Simulation summary

Within MACE-MPA-0 (machine-learned potential), cubic Ge5C3 [P-43m, cubic] is found to have a unit cell volume (Z = 1) of 116.7 Å³.

Within PET-OMat-S (machine-learned potential), B2 ScAl is found to have a volume of the unit cell of 38.64 Å³ and a number of atoms in the cell of 2.

Within DFT-r2SCAN, monoclinic RbTlLaInO4 [P2/m, monoclinic] is found to have a volume of the conventional unit cell (8 atoms) of 140.3 Å³.

Within HSE12s, monoclinic ScZrFeSiGe [Cm, monoclinic] is found to have a unit cell volume (20 atoms) of 325.3 Å³ and a volume per atom of 16.26 Å³.

trigonal Al2NP [P-3m1, trigonal] was studied in DFT (LDA), where its conventional cell volume (4 atoms) equals 45.39 Å³ and its volume per atom equals 11.35 Å³.

orthorhombic CdTiO3 [Pmc2_1, orthorhombic] was studied in DFT (LDA), where its cell volume V (20 atoms) equals 213.0 Å³.

Within DFT-HSE06, tetragonal Ti3Fe2Ga [P4/mmm, tetragonal] is found to have a unit cell volume (Z = 1) of 81.20 Å³.

Within PET-OMat-S (machine-learned potential), tetragonal Ba2Pd4PAs3 [P4mm, tetragonal] is found to have a unit cell volume of 223.7 Å³, a number of formula units Z of 1 and a volume per atom of 22.37 Å³.

tetragonal V2MoS6 [P4_2/mnm, tetragonal] was studied in DFT-r2SCAN, where its unit cell volume (Z = 2) equals 320.1 Å³.

Within DFT-r2SCAN, orthorhombic LaAgAl2Si [Imm2, orthorhombic] is found to have a cell volume V (10 atoms) of 201.8 Å³ and a volume per atom of 20.18 Å³.

trigonal HfZrTiSe6 [P3m1, trigonal] was studied in rev-vdW-DF2, where its unit cell volume (9 atoms) equals 213.9 Å³ and its volume per atom equals 23.77 Å³.

rhombohedral Nd3PS3 [R3c, rhombohedral] was studied in DFT-r2SCAN, where its volume of the conventional unit cell (hexagonal axes) equals 967.3 Å³ and its number of atoms in the cell equals 42.

La3Pt3As4 [I-43d] was studied in DFT-PBEsol, where its conventional cell volume equals 872.8 Å³ and its number of formula units Z equals 4.

Within DFT-r2SCAN, LiAgAt2 [P3m1] is found to have a volume of the conventional unit cell of 150.5 Å³ and a number of formula units Z of 1.

Within DFT-PBE, rhombohedral Al5P2As2Sb [R3m, rhombohedral] is found to have a unit cell volume (hexagonal axes) of 709.5 Å³ and a number of formula units Z of 3.

hexagonal MnPdP [P-62m, hexagonal] was studied in DFT-PBEsol (remark: not the ground state), where its unit-cell volume equals 119.0 Å³ and its number of atoms in the cell equals 9.

HfCo6Si2Ge4 [P-6m2] was studied in optB88-vdW, where its cell volume V (13 atoms) equals 168.1 Å³.

triclinic Ca2V2O7 [P-1, triclinic] was studied in DFT-HSE06, where its unit cell volume (Z = 2) equals 292.2 Å³ and its volume per atom equals 13.28 Å³.

hexagonal-diamond Ge was studied in Tersoff (force field), where its unit-cell volume equals 90.51 Å³ and its number of atoms in the cell equals 4.

monoclinic YScTl2Se4 [P2/m, monoclinic] was studied in PET-OMAD-S (machine-learned potential), where its unit-cell volume (8 atoms) equals 211.1 Å³.

Within MACE-MPA-0 (machine-learned potential), Sr2TiSnO6 [P4/mmm] is found to have a unit cell volume (Z = 1) of 130.1 Å³ and a volume per atom of 13.01 Å³.

cubic MnCo2Ge [Fm-3m, cubic] was studied in AM05, where its unit cell volume (16 atoms) equals 180.2 Å³ and its volume per atom equals 11.26 Å³.

orthorhombic Y2Fe2Rh2IrB4 [Fmmm, orthorhombic] was studied in DFT-r2SCAN, where its volume of the unit cell (44 atoms) equals 583.0 Å³ and its volume per atom equals 13.25 Å³.

Within DFT-r2SCAN, triclinic Na3GaO2(O2) [P-1, triclinic] is found to have a unit-cell volume (Z = 2) of 217.0 Å³ and a volume per atom of 13.56 Å³.

Within r2SCAN+rVV10, Na3YIBr5 [Fdd2] is found to have a volume of the unit cell (80 atoms) of 2538 Å³.

tetragonal KLaVO4 [P4/nmm, tetragonal] was studied in DFT-r2SCAN, where its unit-cell volume equals 193.8 Å³ and its number of atoms in the cell equals 14.

MgCu2Se2 [P-4m2] was studied in DFT (LDA), where its unit cell volume (5 atoms) equals 92.65 Å³.

Within PET-OMat-S (machine-learned potential), 2H-AgAlO2 is found to have a cell volume (Z = 2) of 90.88 Å³.

Cs2AgTlCl4F2 [I4/mmm] was studied in r2SCANh, where its unit cell volume (20 atoms) equals 527.0 Å³.

Within DFT-PBEsol, Rh3Sn [Fmmm] is found to have a unit cell volume (16 atoms) of 238.0 Å³.

orthorhombic Ba3SiI2 [Fddd, orthorhombic] was studied in PET-OMAD-S (machine-learned potential), where its cell volume V equals 4039 Å³ and its number of atoms in the cell equals 96.

triclinic Cu5O4(AsO4)2 [P-1, triclinic] was studied in DFT-r2SCAN, where its conventional cell volume (Z = 1) equals 219.8 Å³ and its volume per atom equals 11.57 Å³.